Computed values

* hexagonal Pr$_5$Sn$_3$ (#193): DFT-r2SCAN mean Bader basin volume (Pr) 27.2 Å³, mean Bader basin volume (Sn) 42.3 Å³
* orthorhombic Rb$_2$Co$_3$S$_4$(1 1 0) surface (#72), Rb-terminated, with 2 S beneath, from the bulk band edges: DFT-r2SCAN surface electron affinity 3.1 eV
* I4$_1$/amd Sn(110)/Fm$\bar{3}$m ThSe(100) stack: r²SCAN+rVV10 work of separation 1.33 J/m², shortest distance across 3.24 Å, contact potential 1.87 eV
* P-3m1 Sb2Te(0001) on C2/c SrSiO3(10-1): r²SCAN+rVV10 with HSE06 band edges (remark: this method failed a lab check: a barrier's change between two metals on one substrate) electron barrier 2.56 eV, hole barrier 3.89 eV
* Ba2ScO3F (I4mm), Sc vacancy, in the growth that favours it most: r²SCAN with HSE06 band edges formation energy with Fermi level at valence band top (charge -3) 8.72 eV
* La3Rh2Sb3 (R-3m): DFT-r2SCAN (remark: the magnetic order is undecided) magnetic moment 0.0 μB per atom
* monoclinic Cu$_2$CdSiSe$_2$S$_2$ (#5), p-type conduction: HSE06 + spin-orbit coupling Seebeck coefficient at 300 K (doping 1e+18 per cm³) 488 μV/K, Seebeck coefficient at 300 K (doping 1e+19 per cm³) 298 μV/K, Seebeck coefficient at 300 K (doping 1e+20 per cm³) 152 μV/K, Seebeck coefficient at 300 K (doping 1e+21 per cm³) 82 μV/K
* Cl8Ga2NaTl (R-3): r²SCAN+rVV10 shifted to the HSE06 gap onset of direct absorption at 1 per μm 6.26 eV, calculated onset above band gap 0.05 eV, onset of direct absorption at 10 per μm 6.46 eV, direct absorption at 589 nm 0.00 per μm, efficiency of an ideal solar cell 0.5 μm thick by direct absorption 0.0 %
* Hf2ON2 (P21/m): r²SCAN shifted to the HSE06 gap refractive index at 589 nm (perpendicular to the ab plane) 2.49, refractive index at 589 nm (along b) 2.80, refractive index at 589 nm (along a) 2.96
* Sn3Pb3Se5Te (P3m1): DFT-r2SCAN formation energy -0.5 eV per atom
* Ba4Ta2O9 (P63/m), Mo on Ta's site: DFT-HSE06 transition level above valence band (+1/0) 3.33 eV, transition level below conduction band (+1/0) 2.26 eV, transition level above valence band (0/-1) 4.27 eV, transition level below conduction band (0/-1) 1.32 eV, transition level above valence band (-1/-2) 4.78 eV, transition level below conduction band (-1/-2) 0.81 eV
* C2H8Cl2CuN4 (C2/c): DFT-HSE06 sizes of the largest moments within atomic spheres (Cu) 0.66 μB
* LiInMo3O8 (P3m1), In on Mo's site: DFT-HSE06 (remark: further charges may be stable) transition level above valence band (+1/0) 1.19 eV, transition level below conduction band (+1/0) 1.50 eV, transition level above valence band (0/-1) 2.03 eV, transition level below conduction band (0/-1) 0.65 eV
* rhombohedral TiSeS (#160): r²SCAN+rVV10 states at the Fermi level per eV per atom of its element (Ti 3d) 0.25, states at the Fermi level per eV per atom of its element (Se 4p) 0.061, states at the Fermi level per eV per atom of its element (S 3p) 0.061
* monoclinic Na$_3$NdSc$_2$Te$_6$ (#12), Zr incorporated on the Nd sublattice: r²SCAN+rVV10 with HSE06 band edges zero phonon line (hole capture at charge 0) 1.01 eV, relaxation energy (hole capture at charge 0) 0.21 eV, mean phonon energy (hole capture at charge 0) 21 meV, lower bound on the Huang Rhys factor (hole capture at charge 0) 9.8, classical barrier to nonradiative capture (hole capture at charge 0) 0.80 eV, emission peak if radiative (hole capture at charge 0) 0.81 eV
* Sc6BiSb2As3 (C2/m): DFT-HSE06 calculated band gap 0.0 eV
* GaSb (gallium antimonide): r²SCAN + spin-orbit coupling (remark: The undoped crystal's own electrons and holes change the coefficient by 10 μV/K or more up to 10¹⁸ per cm³ at 600 K and up to 10¹⁹ at 900 K, and the second set's often at heavier doping and lower temperature too. Those values, of which some even have their sign reversed, hang on the gap, and on giving electrons and holes the same relaxation time. r2SCAN usually makes a gap too narrow. HSE06 gives these bands a gap of 0.66 eV) undoped carriers of each sign (300 K) 2.4e+15 per cm³, undoped carriers of each sign (600 K) 2.7e+17 per cm³, undoped carriers of each sign (900 K) 2.4e+18 per cm³
* monoclinic SrCa$_2$PbSe$_4$ (#10): r²SCAN+rVV10 nearest neighbours (Ca–Se) 2.97 Å, nearest neighbours (Pb–Se) 3.08 Å, nearest neighbours (Sr–Se) 3.09 Å
* orthorhombic ZrVMo (#74): DFT-r2SCAN (remark: metallic, and in good metals electrons carry most of the heat) electronic thermal conductivity by Wiedemann Franz at 300 K 19 W/(m K), bulk over shear modulus 3.70, longitudinal sound speed 5.46 km/s, transverse sound speed 2.43 km/s, mean sound speed 2.74 km/s, Debye temperature 315 K, minimum lattice thermal conductivity 0.86 W/(m K)
* TiNiSi-type MnCoSi: DFT-r2SCAN field gradient Vzz (Mn) -1.67 ×10²¹ V/m², field gradient's asymmetry (Mn) 0.62, quadrupole coupling size (Mn) 13.3 MHz, highest NQR line (Mn) 3.75 MHz, field gradient Vzz (Co) -2.29 ×10²¹ V/m², field gradient's asymmetry (Co) 0.28
* orthorhombic Ca$_6$Br$_5$Cl$_7$ (#38): r²SCAN+rVV10 energy above hull 15 meV/atom, cohesive energy 4.24 eV/atom, density 2.73 g/cm³
* P4/nmm ThOSe(001) contacted by I4/mmm HfH$_2$(101): r²SCAN+rVV10 with HSE06 band edges (remark: this method failed a lab check: a barrier's change between two metals on one substrate) electron barrier -0.35 eV, hole barrier 1.66 eV
* chalcopyrite copper gallium telluride, Bi incorporated on the Cu sublattice, 1 in 8: PET-MAD-S 1.6 (machine-learned potential) substitution energy 2.2 eV
* monoclinic Gd$_2$Si$_2$O$_7$ (gadolinium pyrosilicate) (#12), at 5 GPa: DFT-r2SCAN lowest optical phonon at the zone centre (negative if imaginary) 70.72 cm⁻¹
* C10H10Cd2N4O10 (P21/c): r²SCAN+rVV10 field gradient Vzz (Cd) -4.12 ×10²¹ V/m², field gradient's asymmetry (Cd) 0.81
* rhombohedral RbAgB$_2$Cl$_8$ (#148): DFT-HSE06 calculated least direct gap 5.92 eV, calculated band gap with spin-orbit coupling 5.73 eV
* hexagonal Ca$_2$Rh$_{12}$Ge$_7$ (#174): DFT-r2SCAN formation energy -0.7 eV per atom
* orthorhombic Ba$_2$AlSi (#38): DFT-r2SCAN absorption of a small sphere in water (400 to 700 nm) 15 μm²/μm³, absorption of a small sphere in water (700 to 1350 nm) 4.9 μm²/μm³
* orthorhombic Tl$_3$Ca$_2$Cl$_7$ (#65): DFT-HSE06 calculated least direct gap 4.32 eV, calculated band gap with spin-orbit coupling 3.95 eV, calculated least direct gap with spin-orbit coupling 4.08 eV
* Y5ZrN6 (C2/m): DFT-r2SCAN volume 14 Å³ per atom
* orthorhombic Ba$_2$GaTiSe$_5$ (#36): r²SCAN+rVV10 shifted to the HSE06 gap refractive index at 589 nm (along a) 2.91, refractive index at 589 nm (along b) 2.65, refractive index at 589 nm (along c) 2.62
* monoclinic RhAsS$_4$ (#12): r²SCAN+rVV10 bulk over shear modulus 1.48, longitudinal sound speed 4.52 km/s, transverse sound speed 2.69 km/s, mean sound speed 2.98 km/s, Debye temperature 331 K, minimum lattice thermal conductivity 0.77 W/(m K)